DFT results

orthorhombic TaW (space group Cmmm, No. 65) by revTPSS → unit cell volume (4 atoms) 65.88 Å³, volume per atom 16.47 Å³